DFT results

InAg₃La₂ in Fmmm; DFT (r2SCAN); unit-cell volume: 1212 Å³; number of formula units Z: 8
Zr₇Ba₂O₁₆ in P6₃/m; DFT (r2SCAN); unit-cell volume (50 atoms): 659.0 Å³
TmWO₇P in P2₁2₁2₁; r²SCAN+rVV10; unit-cell volume: 488.8 Å³; number of formula units Z: 4
Sc₂CdO₄ in Fd3̄m; MACE-MPA-0 (machine-learned potential); unit-cell volume: 745.0 Å³; number of atoms in the cell: 56
IrRu₂O₇ in P2₁/c; r²SCAN+rVV10; unit-cell volume: 424.4 Å³; number of formula units Z: 4
GaAs in Cmc2₁; PET-OMAD-S (machine-learned potential); unit-cell volume (8 atoms): 181.7 Å³
AgZn3(CO3)4 in C2; DFT (r2SCAN); unit-cell volume (40 atoms): 406.4 Å³; volume per atom: 10.16 Å³
Zr3C2N in P-3m1; DFT-LDA; unit-cell volume (Z = 1): 73.32 Å³
SnInPd in P4₂/mmc; r²SCAN+D3(BJ)+SOC; unit-cell volume (6 atoms): 130.7 Å³
AgIn3As2Se2 in P-4m2; r²SCAN+rVV10; unit-cell volume: 223.1 Å³; number of formula units Z: 1; volume per atom: 27.89 Å³
WAu₄O₅ in I4; r²SCAN+U; unit-cell volume (20 atoms): 306.4 Å³; volume per atom: 15.32 Å³
InPd in P6₃/mmc; DFT (r2SCAN); unit-cell volume (Z = 2): 80.96 Å³; volume per atom: 20.24 Å³
fcc Co; DFT-LDA; unit-cell volume (4 atoms): 40.59 Å³
rock-salt KCl in Fm-3m; DFT (PBEsol); unit-cell volume: 244.0 Å³; number of formula units Z: 4
Pb2MnV2O8(OH) in P21/m; r²SCAN+U; unit-cell volume (30 atoms): 388.8 Å³
SnAl₂S₄ in Pnna; r²SCAN+rVV10; unit-cell volume: 653.5 Å³; number of formula units Z: 4
TiTa₂SiC₄ in P3m1; PET-OMat-S (machine-learned potential); unit-cell volume (Z = 1): 104.6 Å³; volume per atom: 13.08 Å³
Bi₄AlIn₃ in P4̄3m; hybrid DFT (HSE06); unit-cell volume: 293.7 Å³; number of formula units Z: 1; volume per atom: 36.71 Å³
Ga₄Fe₆Si₃Ge₅ in Amm2; DFT (PBEsol); unit-cell volume: 467.1 Å³; number of atoms in the cell: 36
Ba2Fe3CuGa10 in Cm; DFT (PBEsol); unit-cell volume (Z = 2): 581.0 Å³; volume per atom: 18.16 Å³
Ga₂AlInO₆ in Cm; MACE-MPA-0 (machine-learned potential); unit-cell volume: 233.6 Å³; number of atoms in the cell: 20
ZnNiCoO₄ in Imma; DFT (PBEsol); unit-cell volume (28 atoms): 266.2 Å³
Ru₂AlKO₆ in Imm2; MACE-MPA-0 (machine-learned potential); unit-cell volume (Z = 2): 223.0 Å³
V₂W in Fd3̄m; optB86b-vdW; unit-cell volume (24 atoms): 335.7 Å³; volume per atom: 13.99 Å³
AlZrY₂N in P4/mmm; DFT (r2SCAN); unit-cell volume: 101.2 Å³; number of formula units Z: 1; volume per atom: 20.23 Å³
In₂Ir₂B in Immm; DFT (r2SCAN); unit-cell volume (Z = 2): 159.4 Å³
hcp Nb in P6₃/mmc; hybrid DFT (HSE06); unit-cell volume: 36.55 Å³; number of atoms in the cell: 2
CsVO2F2 in Amm2; DFT (r2SCAN); unit-cell volume (12 atoms): 192.1 Å³
IrNb₆Si in Pm3̄; DFT (r2SCAN); unit-cell volume: 134.6 Å³; number of formula units Z: 1; volume per atom: 16.83 Å³
cubic CsPbF3 in Pm-3m; LAK; unit-cell volume (Z = 1): 114.7 Å³; volume per atom: 22.94 Å³
Ni₂ZnCa₂ in C2/m; DFT (r2SCAN); unit-cell volume: 189.1 Å³; number of formula units Z: 2; volume per atom: 18.91 Å³
UCd in P4/mmm; DFT (PBEsol); unit-cell volume (Z = 1): 40.53 Å³